Compound & Symmetry & Case & Functional & Remark & Total (electronic + ionic) dielectric constant \\
\hline
In2O3 & Pbcn & -0.75% uniaxial strain along [010] & PBEsol & doubtful & 14.7 \\
Ag2Zn2Mo3O12 & P1 & - & HSE06 & - & 11.5 \\
YGe2TaO8 & I-4m2 & - & PBEsol & - & 14.6 \\
AlGa2As3 & C222_1, orthorhombic & - & PBEsol & doubtful & 14.2 \\
strontium peroxide (SrO2) & Cmcm, orthorhombic & -3% uniaxial strain along [100], other dimensions held & r2SCAN & - & 6.3 \\
MgZnS2 & I-42d & at 3 GPa & PBEsol & - & 7.5 \\
C54 Al2Ru & - & - & r2SCAN & - & 43.3 \\
PdAg2O2 & Immm, orthorhombic & - & r2SCAN & - & 22.7 \\